r2SCAN+U predicts that Fe10O11 (010) in P-1, No. 2 (terminated by half a layer of O over Fe and O, from the bulk band edges) has a surface IP of 4.57 eV.

HSE06 gives the (201) surface of BiTe2 in C2/m (ending in Te over Te and 2 Te, from the bulk band edges) a surface IP of 5.50 eV.

HLE17 gives a sheet of Ge2SeTe (+0.75% biaxial strain in its plane) (remark: doubtful) an IP of 5.51 eV.

HSE06 gives Ag2TeSeS2 (010) in Cc, No. 9 (terminated by S over Ag, from the bulk band edges) a surface IP of 6.26 eV.

HSE06 predicts that the (112) surface of CuAu-ordered Ga2SbAs in P-4m2 (ending in Ga2SbAs over Ga2SbAs, from the bulk band edges) has a surface IP of 4.90 eV.

r2SCAN+rVV10 gives chalcopyrite SnMgAs2 (110) a surface IP of 5.43 eV.

HSE06 predicts that the (011) surface of ScPS4 in P-1 (ending in S over S, P and Sc, from the bulk band edges) has a surface IP of 7.19 eV.

r2SCAN+U predicts that ilmenite-type MnNiO3 (0001) (terminated by Ni over 3 O, from the bulk band edges) has a surface IP of 5.74 eV.

r2SCAN gives Al2InN3 (130) in Cmc2_1, No. 36 a surface IP of 5.37 eV.

HSEsol gives a 2D form of Mo2S2SeTe in Cm, No. 8 (1 ML) (remark: doubtful) a surface IP of 6.10 eV.

HSE06 predicts that the (010) surface of brownmillerite Sr2In2O5 in Ima2 (ending in half a plane of O over O, from the bulk band edges) has a surface IP of 6.21 eV.

HSE06 gives CaZrAs2O8 (100) in I-4m2, No. 119 (terminated by O over O and CaZrAs2O4, from the bulk band edges) a surface IP of 9.05 eV.

r2SCAN gives SrGeTeO6 (2-1-12) in P312, No. 149 a surface IP of 6.66 eV.

HSE06 predicts that LiNaCO3 (011) in P1, No. 1 (terminated by Na over Na and O, from the bulk band edges) has a surface IP of 5.87 eV.

HSE06 predicts that Mn3Cd2O8 (100) in C2/m, No. 12 (terminated by Cd over 4 O, from the bulk band edges) has a surface IP of 5.84 eV.

r2SCAN predicts that the (100) surface of Ba2HfSnO6 in Fm-3m (ending in Ba2O2 over HfSnO4, from the bulk band edges) has a surface IP of 4.06 eV.